Simulation summary

| Formula | Space group | Case | Method | Remark | Result |
|---|---|---|---|---|---|
| BaIn2Te4 | Cccm, orthorhombic | - | phonons at Γ and the response to a field (r2SCAN+rVV10) | - | static permittivity, as AMSET was given it 11.3; polar phonon's effective energy 17 meV |
| AlBN2 | Pm, monoclinic | - | DD-PBE0 | - | calculated smallest direct gap 4.950 eV |
| LaBiS3 | P21/c, monoclinic | - | r2SCAN+rVV10 | - | nearest neighbours (Bi–S) 2.59 Å; nearest neighbours (La–S) 2.85 Å |
| Lu(SeO3)F | P21/c, monoclinic | - | r²SCAN | - | field gradient Vzz (Lu) 9.38 ×10²¹ V/m²; field gradient's asymmetry (Lu) 0.85; quadrupole coupling size (Lu) 791 MHz; highest NQR line (Lu) 156 MHz; field gradient Vzz (Se) -36.3 ×10²¹ V/m²; field gradient's asymmetry (Se) 0.19 |
| CaBi(AsO4)2 | I-4, tetragonal | - | r²SCAN | - | colour CIELAB (L*) 39; colour CIELAB (a*) -3; colour CIELAB (b*) 1; colour CIELAB (C*) 3 |
| cubic silver(111)/trigonal samarium oxysulfide (0001) interface | - | - | r2SCAN+rVV10 | - | shortest distance across 2.49 Å |
| Sr3CaCoO6 | R-3c, rhombohedral | - | r2SCAN+U and HSE06 | - | electronic permittivity 4.34; ionic permittivity 9.14; refractive index 2.08; birefringence 0.053; reflectance below the gap 0.124; electronic polarisability 18.9 Å³ per formula unit |
| TlSmS2 | R-3m | - | r2SCAN+rVV10 | - | bulk modulus 51 GPa |
| BiInTeO6 | P-31c | - | r²SCAN | - | formation energy -1.40 eV per atom |
| CaIn2S4 | Cccm | Li on Ca's site | r2SCAN with HSE06 band edges | further charges may be stable | zero phonon line (electron capture at charge 0) 2.59 eV; relaxation energy (electron capture at charge 0) 0.75 eV; mean phonon energy (electron capture at charge 0) 24 meV; lower bound on the Huang Rhys factor (electron capture at charge 0) 31.6; classical barrier to nonradiative capture (electron capture at charge 0) 1.13 eV; emission peak if radiative (electron capture at charge 0) 1.84 eV |
| ordered Zr0.75Ti0.25Se2 | R-3m, rhombohedral | - | r2SCAN+rVV10 | - | volume 25.5 Å³ per atom |
| TaCo4Al3 | P4/mmm, tetragonal | - | HISS | - | density of states within about 0.2 eV of the Fermi level 0.220 states/eV per atom |
| Ti3MoIr2 | Cmmm, orthorhombic | +0.5% biaxial strain in the (001) plane | OFR2 | - | calculated band gap 0.00 eV |
| ZrMn5Al7 | Cm, monoclinic | - | r²SCAN | - | bulk modulus 97 GPa |
| Y4Ir2InGe4 | C2/m, monoclinic | - | r²SCAN | - | interband ε2 (0.5 eV) 40; interband ε2 (0.75 eV) 24; interband ε2 (1 eV) 17; interband ε2 (1.25 eV) 26; interband ε2 (1.5 eV) 24; interband ε2 (2 eV) 19 |
| PuVF6 | C2/m | - | r2SCAN+U | - | site moments (Pu) 4.39 μB; site moments (V) 1.56 μB |
| La2Co2AlC | Immm, orthorhombic | - | r²SCAN | - | rms displacement along one axis at 298 K (La) 0.096 Å; rms displacement along one axis at 298 K (Co) 0.094 Å; rms displacement along one axis at 298 K (Al) 0.093 Å; rms displacement along one axis at 298 K (C) 0.096 Å |
| Sr2Ir3Au | R-3m, rhombohedral | - | PET-OMat-S (machine-learned potential) | - | elastic constant C44 51.37 GPa; Poisson's ratio (Hill average) 0.309; longitudinal speed of sound in a polycrystal 3.868 km/s; transverse speed of sound in a polycrystal 2.032 km/s; elastic Debye temperature 249.2 K |
| ordered Sr1.5Ca0.5AgSb | P-4m2, tetragonal | - | HSE06 | - | formation energy -0.74 eV per atom |
| AsSBr | P-1 | - | LDA | - | lowest optical phonon at the zone centre (negative if imaginary) 73.84 cm⁻¹ |
| LiNbTcBi | F-43m, cubic | temperature: 300, bands: hse06, carriers: holes, doping: 19 | phonons at Γ and the response to a field (r2SCAN) | - | static permittivity, as AMSET was given it 60.0; polar phonon's effective energy 33 meV |
| ordered Ba0.5Sr0.5CuSeF | P4mm, tetragonal | point defect Mg_Cu | r2SCAN with HSE06 band edges | further charges may be stable | transition level above valence band (+1/-1) 2.30 eV; transition level below conduction band (+1/-1) 0.23 eV |
| Fe5S4 | I4/m | - | SOGGA | - | formation energy -0.48 eV per atom |
| VSn2Se6 | C2/m, monoclinic | +3% uniaxial strain along [010], other dimensions held | r2SCAN+D3(BJ) | doubtful: the k-mesh, or the interpolation on it, may be too coarse | magnetic moment 0.13 μB per atom |
| amorphous HfSiO4 | - | Bi on Hf's site | HSE06 | this method failed its lab check; a learned potential made the glass | standard deviation over sites of the transition level above valence band (+1/0) 0.41 eV; standard deviation over sites of the transition level above valence band (0/-1) 0.06 eV; standard deviation over sites of the transition level above valence band (-1/-2) 0.43 eV; standard deviation over sites of the transition level above valence band (+1/-1) 0.20 eV |
| CdO | P63mc, hexagonal | - | r2SCAN + spin-orbit coupling | The undoped crystal's own electrons and holes change the coefficient by 10 μV/K or more up to 10¹⁹ per cm³ at 300 K, up to 10²⁰ at 600 K and up to 10²⁰ at 900 K, and the second set's often at heavier doping and lower temperature too. Those values, of which some even have their sign reversed, hang on the gap, and on giving electrons and holes the same relaxation time. r2SCAN usually makes a gap too narrow | undoped conductivity over relaxation time (300 K) 0.26 ×10¹⁸ per Ω m s; undoped conductivity over relaxation time (600 K) 1.3 ×10¹⁸ per Ω m s; undoped conductivity over relaxation time (900 K) 2.8 ×10¹⁸ per Ω m s |
| SrPt3Ga2 | P6/mmm | - | PET-MAD-S 1.6 (machine-learned potential) | - | lowest optical phonon at the zone centre (negative if imaginary) 69.32 cm⁻¹ |
| Sc2RuAgC | P4/mmm, tetragonal | - | PBEsol+DMFT | - | calculated band gap 0.00 eV |
| film of cubic cadmium selenide (100) on cubic mercuric fluoride (100) | - | - | r2SCAN+rVV10 with HSE06 band edges | - | valence offset (film less substrate) 2.18 eV; conduction offset (film less substrate) 1.09 eV |
| P-3m1 La2O3(0001) on P21/m Zn3Mo2O9(001) | - | - | r2SCAN+rVV10 with HSE06 band edges | - | valence offset (film less substrate) 0.319 eV; conduction offset (film less substrate) 1.19 eV |
| Y2Co4Si3P | P4mm, tetragonal | +2% uniaxial strain along [110], other dimensions held | PET-OMat-S (machine-learned potential) | - | energy relative to the unstrained cell 4.452 meV/atom; uniaxial stress, positive in tension 4.722 GPa |
| Ag3TiS4 | I-42m, tetragonal | - | r²SCAN | - | permittivity at 633 nm (ε1) 7.6; permittivity at 633 nm (ε2) 1.3 |